When Rb4P2Se6·4H2O (No. 58) is calculated with r2SCAN, the formation energy per atom is -1.01 eV atom⁻¹. We ran r2SCAN on Sc2PtGa3 (No. 25) and found that its formation energy per atom is -0.86 eV atom⁻¹.